Within PET-OMat-S (machine-learned potential), SrCaMoAgO6 [Cm] is found to have a conventional cell volume (Z = 2) of 277.8 Å³.
KBaTa₂Si₆O₁₈ [P312] was studied in r2SCAN, where its unit cell volume (Z = 1) equals 392.6 Å³.
H₅As₃O₁₀ [P1̄] was studied in MACE-MPA-0+D3(BJ) (machine-learned potential), where its unit cell volume (18 atoms) equals 193.0 Å³ and its volume per atom equals 10.72 Å³.
K₃CuO₂ [I4/mmm] was studied in r²SCAN+rVV10, where its volume of the conventional unit cell (12 atoms) equals 248.5 Å³.
Within r2SCAN, La3Al2O7 [I4/mmm] is found to have a volume of the conventional unit cell of 287.5 Å³, a number of formula units Z of 2 and a volume per atom of 11.98 Å³.
Within PBEsol, In₄AlN₅ [R3m] is found to have a unit-cell volume (hexagonal axes) of 434.3 Å³ and a number of formula units Z of 3.
Within r²SCAN+U, Co₂OF₃ [Cmcm] is found to have a unit cell volume of 531.8 Å³ and a number of atoms in the cell of 48.
LiAgPdI₆ [R3] was studied in r²SCAN+rVV10, where its volume of the conventional unit cell (hexagonal axes) equals 851.9 Å³ and its number of atoms in the cell equals 27.
Within MACE-MPA-0+D3(BJ) (machine-learned potential), In₂LuAlSe₂S₄ [P1] is found to have a unit cell volume of 218.5 Å³ and a number of formula units Z of 1.
Within r2SCAN, La₂AgSi₃ [P6̄m2] is found to have a conventional cell volume (Z = 1) of 136.8 Å³.
phenacite-type Ge₃N₄ was studied in SevenNet-0 (machine-learned potential), where its unit-cell volume (Z = 2) equals 178.0 Å³ and its volume per atom equals 12.72 Å³.
Within PET-OMat-S (machine-learned potential), Pb₆C₄SnGe [C2] is found to have a volume of the conventional unit cell of 584.8 Å³, a number of formula units Z of 2 and a volume per atom of 24.36 Å³.
Within HSE06+D3, Ni3Ti-type TiPd₃ is found to have a cell volume (Z = 4) of 223.4 Å³ and a volume per atom of 13.96 Å³.
Within SevenNet-0 (machine-learned potential), Cd₂Zn₂S₃Se [P3m1] is found to have a volume of the unit cell of 191.3 Å³ and a number of formula units Z of 1.
WReSe₄ [P2₁/m] was studied in rev-vdW-DF2, where its cell volume V (12 atoms) equals 252.9 Å³.
Cs₃Mn₈O₁₇ [C2/m] was studied in PBE+U, where its conventional cell volume (56 atoms) equals 762.7 Å³.